Simulation summary

Q: What does r2SCAN meta-GGA give for tetragonal ScGaAg$_{2}$S$_{4}$ [I$\bar{4}$]?
A: The cell volume (16 atoms) is 365.6 Å³ and the volume per atom is 22.85 Å³.

Q: What does r2SCAN meta-GGA give for rhombohedral Pb$_{5}$SSe$_{2}$Te$_{2}$ [R3m]?
A: The cell volume (hexagonal axes) is 927.3 Å³, the number of atoms in the cell is 30 and the volume per atom is 30.91 Å³.

Task: estimate the r2SCAN meta-GGA result for monoclinic Rh$_{3}$HfSi$_{2}$ [C2/m].
Answer: cell volume 537.8 Å³ and number of formula units Z 6

Q: What does HSE06 hybrid DFT give for SrAu2P2 [I4/mmm]?
A: The cell volume (10 atoms) is 199.6 Å³.

Task: estimate the DFT (PBEsol) result for orthorhombic Sn$_{2}$PdSr [Cmcm].
Answer: cell volume (16 atoms) 409.8 Å³

Task: estimate the LAK result for L21 SnNi$_{2}$Hf.
Answer: cell volume 251.5 Å³, number of atoms in the cell 16 and volume per atom 15.72 Å³

Q: What does MACE-MPA-0 (machine-learned potential) give for tetragonal VZr$_{2}$Si$_{2}$ [P4/mbm]?
A: The cell volume is 169.6 Å³ and the number of formula units Z is 2.

Task: estimate the r2SCAN meta-GGA result for hexagonal Ba$_{3}$LiP [P$\bar{6}$m2].
Answer: cell volume (Z = 1) 214.3 Å³

Q: What does DFT (PBEsol) give for monoclinic NiMn$_{3}$P$_{4}$ [Pm]?
A: The cell volume (8 atoms) is 89.51 Å³.

Task: estimate the OFR2 result for monoclinic AuSe (gold monoselenide) [C2/m].
Answer: cell volume 188.2 Å³ and number of formula units Z 4

Q: What does r2SCAN meta-GGA give for tetragonal Zn$_{2}$K$_{2}$RbF$_{7}$ [I4/mmm]?
A: The cell volume is 353.3 Å³, the number of atoms in the cell is 24 and the volume per atom is 14.72 Å³.

Task: estimate the PBEsol0 result for monoclinic Bi$_{4}$As$_{2}$Se$_{3}$S [Cm].
Answer: cell volume 528.4 Å³ and number of atoms in the cell 20

Q: What does SCAN+rVV10 give for orthorhombic YSI [Pmmn]?
A: The cell volume (6 atoms) is 205.5 Å³ and the volume per atom is 34.24 Å³.

Task: estimate the MACE-MPA-0 (machine-learned potential) result for cubic RhSrAs [P2$_{1}$3].
Answer: cell volume (Z = 4) 283.2 Å³

Task: estimate the DFT (PBEsol) result for triclinic MgRbAsBr$_{3}$Cl$_{3}$ [P1].
Answer: cell volume (Z = 1) 284.5 Å³ and volume per atom 31.61 Å³

Task: estimate the DFT (PBEsol) result for orthorhombic GaMg$_{6}$Ge$_{2}$ [Immm].
Answer: cell volume (Z = 2) 391.7 Å³ and volume per atom 21.76 Å³